LaCuOTe (P4/nmm) | PET-OMAD-S (machine-learned potential) | V/N: 19.6 Å³ per atom
orthorhombic Ba2Cu2La3NdO10 (Amm2) | r2SCAN+rVV10 | density: 6.94 g cm⁻³ | formation energy ΔEcp relative to the most competing phases: 1 meV per atom
rhombohedral SSbY2 (R-3m) | r2SCAN+rVV10 | EFG Vzz (Y): 0.66 ×10²¹ V/m² | η of the EFG at Y: 0.00 | EFG Vzz (Sb): 2.60 ×10²¹ V/m² | η of the EFG at Sb: 0.00 | Sb quadrupolar coupling magnitude: 34.1 MHz | highest Sb NQR frequency: 10.2 MHz
orthorhombic AsSbZr (Pnnm) | r2SCAN+rVV10 | density: 7.34 g cm⁻³ | formation energy ΔEcp relative to the most competing phases: 51 meV per atom | cohesive energy Ec: 4.80 eV per atom | D(EF): 0.20 per eV per atom
triclinic C16H12Cl2O4 (P-1) | r2SCAN+rVV10 | avg. Bader vol. (C): 9.7 Å^3 | avg. Bader vol. (H): 6.2 Å^3 | avg. Bader vol. (O): 16.0 Å^3 | avg. Bader vol. (Cl): 30.1 Å^3
spinel magnesium gallate (Fd-3m) | HSE06 | calculated bandgap: 5.11 eV
rhombohedral lithium hexafluorobismuthate (LiBiF6) (R-3), at 300 K | r2SCAN | κph: 1.8 W/(m K) | phonon thermal conductivity of the isotopically pure crystal: 1.8 W/(m K) | lattice thermal conductivity at a grain size of 100 nm: 1.5 W/(m K) | phonon thermal diffusivity Dph: 0.69 mm²/s | ρc_v: 2.63 MJ/(m³ K) | anharmonic linewidth/frequency (heat-capacity-weighted, %): 6.4
trigonal AmLi3Sb2 (P-3m1) | r2SCAN | Li–Sb nearest-neighbor distance: 2.76 angstrom | first-neighbor distance r(Li–Li): 2.87 angstrom | Am–Sb nearest-neighbor distance: 3.23 angstrom
CdLa2PbO6 (R3) | PBEsol | frequency of the lowest Γ-point optical mode (negative values denote imaginary frequencies): 105.3 cm-1 | orientationally averaged electronic relative permittivity εr,∞: 5.559 | isotropically averaged refractive index n(λ → ∞): 2.358 | birefringence Δn (ne − no): -0.082
tetragonal In4Mg4Sn (I4/mmm) | r2SCAN | indium 5s density of states at the Fermi energy per eV per indium atom: 0.14 | indium 5p density of states at the Fermi energy per eV per indium atom: 0.35 | tin 5s density of states at the Fermi energy per eV per tin atom: 0.061 | tin 5p density of states at the Fermi energy per eV per tin atom: 0.37
monoclinic Na3PaS6Sn2 (C2/m) | r2SCAN | average QTAIM charge of Na: 0.87 e | average QTAIM charge of Pa: 2.31 e | average QTAIM charge of Sn: 1.11 e | average QTAIM charge of S: -1.19 e
monoclinic AgAuS2 (P21/c) | mBJ (remark: doubtful: the k-points may have missed a band edge, or a crossing of bands) | calculated E_LUMO − E_HOMO: 0.736 eV
monoclinic AgGaOS (P21/c) | r2SCAN | Fröhlich α (electrons): 1.02 | e⁻ polaron binding energy: 34 meV | polaronic electron mass: 0.37 m_e | hole–LO-phonon Fröhlich coupling αh: 2.41 | polaron binding energy for holes: 83 meV | hole-polaron mass m_pol: 2.6 m_e
orthorhombic C4HfNb3 (Cmmm) | PET-OMat-S (machine-learned potential) | incompressibility: 272 GPa
rhombohedral Ag3F6Na3O6W2 (R-3), S_F | r2SCAN with HSE06 band edges (remark: further charges may be stable) | (0/1-) charge transition level above the VBM: 1.71 eV | (0/1-) charge transition level below the CBM: 2.31 eV
trigonal CTe2Ti2 (P-3m1) | r2SCAN+rVV10 | density of states at the Fermi level with spin-orbit coupling: 0.85 per eV per atom